Computed values

We ran r²SCAN+rVV10 on PdReCl6 (C2/m) and found that its electron effective mass m* is 2.20 m0.